Calculated properties

## chalcopyrite CuGaTe2 in I-42d
DFT (r2SCAN) results
unit-cell volume (Z = 4): 437.1 Å³
volume per atom: 27.32 Å³

## Rb2PoCl6 in I4/m, no. 87
SG4 results
unit-cell volume: 588.9 Å³
number of atoms in the cell: 18
volume per atom: 32.71 Å³

## cubic perovskite BaFeO3
MACE-MPA-0 (machine-learned potential) results
unit-cell volume: 65.38 Å³
number of formula units Z: 1
volume per atom: 13.08 Å³

## Cd3ZnSeTe3 in R3m, no. 160
optB88-vdW results
unit-cell volume (hexagonal axes, 24 atoms): 799.7 Å³

## Ta3NbS8 in P-3m1, no. 164
r2SCAN+D3(BJ) results
unit-cell volume (12 atoms): 232.8 Å³

## ScGaAl2O6 in Cm, no. 8
MACE-MPA-0 (machine-learned potential) results
unit-cell volume: 219.8 Å³
number of atoms in the cell: 20

## Mg3Ag2In in P4/mmm, no. 123
DFT (PBEsol) results
unit-cell volume: 115.1 Å³
number of formula units Z: 1

## hexagonal Ag2O in P-3m1, no. 164
DFT (PBE) results
unit-cell volume: 44.08 Å³
number of formula units Z: 1
volume per atom: 14.69 Å³

## SiO2 in C2221, no. 20
Vashishta (force field) results
unit-cell volume (Z = 8): 345.0 Å³

## HfTiTl4Al6 in Amm2, no. 38
DFT (PBEsol) results
unit-cell volume (24 atoms): 483.7 Å³

## ZnAlON in Pca21
HSEsol results
unit-cell volume: 173.0 Å³
number of formula units Z: 4

## LaAcGa2O6 in R32, no. 155
DFT (r2SCAN) results
unit-cell volume (hexagonal axes, 30 atoms): 362.1 Å³

## IrRh3In4 in Im-3m
hybrid DFT (HSE06) results
unit-cell volume (16 atoms): 262.7 Å³

## rutile PtO2
MACE-MPA-0 (machine-learned potential) results
unit-cell volume (6 atoms): 67.73 Å³

## MgAgCdSn in F-43m, no. 216
revPBE+D3(BJ) results
unit-cell volume: 330.9 Å³
number of atoms in the cell: 16

## Mg5SSe2Te2 in Imm2, no. 44
PET-OMAD-S+D3(BJ) (machine-learned potential) results
unit-cell volume: 540.3 Å³
number of atoms in the cell: 20

## B1 CsCl
DFT (PBEsol) results
unit-cell volume: 331.4 Å³
number of atoms in the cell: 8

## MgHg3SSe3 in P3m1, no. 156
DFT (PBEsol) results
unit-cell volume: 219.4 Å³
number of formula units Z: 1

## KNO in P-1
DFT (r2SCAN) results
unit-cell volume: 94.80 Å³
number of formula units Z: 2
volume per atom: 15.80 Å³

## Ba2ZnGa4Ge3 in P-4m2
DFT (r2SCAN) results
unit-cell volume (10 atoms): 226.2 Å³

## ZrSSe in P2/m, no. 10
rVV10 results
unit-cell volume: 147.8 Å³
number of atoms in the cell: 6

## Cu2Cd2O5 in Pna21, no. 33
DFT (r2SCAN) results
unit-cell volume (36 atoms): 439.2 Å³

## ReMn in Fd-3m, no. 227
DFT (r2SCAN) results
unit-cell volume: 224.6 Å³
number of atoms in the cell: 16

## VHg in Pm-3m, no. 221
SCAN+rVV10 results
remark: not the ground state
unit-cell volume: 35.00 Å³
number of atoms in the cell: 2
volume per atom: 17.50 Å³

## Hg5Se2Te3 in Cm
DFT (PBE) results
unit-cell volume: 686.9 Å³
number of formula units Z: 2
volume per atom: 34.34 Å³

## MgAg4Sn in F-43m, no. 216
MACE-MPA-0 (machine-learned potential) results
unit-cell volume: 493.2 Å³
number of formula units Z: 4
volume per atom: 20.55 Å³

## FeB2 in Pmmn, no. 59
HSEsol results
unit-cell volume: 43.68 Å³
number of atoms in the cell: 6

## CsMgMnSbO6 in P-1, no. 2
DFT (PBEsol) results
unit-cell volume: 600.8 Å³
number of atoms in the cell: 40

## orthorhombic Ca2Sn
DFT (r2SCAN) results
unit-cell volume (12 atoms): 382.9 Å³

## Gd5Ge2Sb2 in Cmce, no. 64
PBE+U results
unit-cell volume: 981.0 Å³
number of formula units Z: 4
volume per atom: 27.25 Å³

## NaTh2N3 in Immm, no. 71
DFT (PBEsol) results
unit-cell volume (Z = 2): 200.6 Å³

## Sc3Zn4Si2 in P-62m
DFT (r2SCAN) results
unit-cell volume: 147.7 Å³
number of atoms in the cell: 9